Calculations on tetragonal AuIn₄Rh (space group P4/mmm, #123) with LDA (remark: doubtful: it includes the strain energy of another functional's geometry) yield a formation energy per atom of -0.29 eV atom⁻¹.
Calculations on orthorhombic Mn₆Ta₅Ti (space group Cmmm, #65) with r2SCAN yield a formation energy per atom of -0.14 eV atom⁻¹.
Calculations on scheelite-type yttrium vanadate with WC (remark: doubtful: it includes the strain energy of another functional's geometry) yield a formation energy per atom of -3.18 eV atom⁻¹.
Calculations on Ba2IrGe2 (space group C2/m) with r2SCAN yield a formation energy per atom of -0.61 eV atom⁻¹.
Calculations on cubic GaMn₂V (space group Fm-3m, #225) with r2SCAN yield a formation energy per atom of -0.31 eV atom⁻¹.
Calculations on orthorhombic In₂S₂Te (space group Immm, #71) with PBEsol+D3(BJ) (remark: doubtful: it includes the strain energy of another functional's geometry) yield a formation energy per atom of -0.41 eV atom⁻¹.
Calculations on tetragonal gallium orthovanadate (space group I-4, #82) with r2SCAN yield a formation energy per atom of -2.32 eV atom⁻¹.
Calculations on orthorhombic Cl₂CrO₂Tl (space group Pmm2, #25) with rVV10 yield a formation energy per atom of -1.22 eV atom⁻¹.
Calculations on Hg2Pb3S3Se2 (space group Imm2) with PET-OMat-S (machine-learned potential) yield a formation energy per atom of -0.31 eV atom⁻¹.
Calculations on LaRhTeO6 (space group P312) with r2SCAN+rVV10 yield a formation energy per atom of -1.98 eV atom⁻¹.
Calculations on monoclinic CMo₃N₅NbW₂ (space group Pm, #6) with HSE06 yield a formation energy per atom of -0.39 eV atom⁻¹.
With r2SCAN, we obtain for alpha-elemental nitrogen (space group Pa-3, #205) (non-spin-polarized) a formation energy per atom of -0.02 eV atom⁻¹.
With WC, we obtain for Ga2Al5N7 (space group R3m) (remark: doubtful: it includes the strain energy of another functional's geometry) a formation energy per atom of -1.38 eV atom⁻¹.
Calculations on rhombohedral Al₄InP₄Sb (space group R3m, #160) with SCAN (remark: doubtful: it includes the strain energy of another functional's geometry) yield a formation energy per atom of -0.52 eV atom⁻¹.
With revPBE, we obtain for monoclinic potassium hexafluoroyttrate (space group P2₁/c, #14) a formation energy per atom of -3.25 eV atom⁻¹.
Calculations on rhombohedral Ga₄Pd₂RhY (space group R-3m, #166) with r2SCAN yield a formation energy per atom of -0.70 eV atom⁻¹.
Calculations on tetragonal As₂Ga₂InP (space group I-4m2, #119) with r2SCAN+D3(BJ) (remark: doubtful: it includes the strain energy of another functional's geometry) yield a formation energy per atom of -0.41 eV atom⁻¹.
Calculations on FeAu2InO6 (space group C2/c) with r2SCAN+U yield a formation energy per atom of -0.98 eV atom⁻¹.
Calculations on cubic Ga₆Pd₇Zr₄ (space group Im-3m, #229) with r2SCAN yield a formation energy per atom of -0.73 eV atom⁻¹.
Calculations on cubic InNi₂Ta (space group Fm-3m, #225) with r2SCAN yield a formation energy per atom of -0.20 eV atom⁻¹.
Calculations on rhombohedral CsCuO₈Ru₂ (space group R-3, #148) with r2SCAN+U yield a formation energy per atom of -1.07 eV atom⁻¹.
Calculations on LiSnN (space group P63mc) with LDA (remark: doubtful: it includes the strain energy of another functional's geometry) yield a formation energy per atom of -0.38 eV atom⁻¹.
Calculations on hexagonal Co₃GaSc₂ (space group P6₃/mmc, #194) with HSE06 (remark: doubtful: it includes the strain energy of another functional's geometry) yield a formation energy per atom of -0.50 eV atom⁻¹.
Calculations on C18H14AuCl2PSe (space group P-1) with r2SCAN+rVV10 yield a formation energy per atom of -0.03 eV atom⁻¹.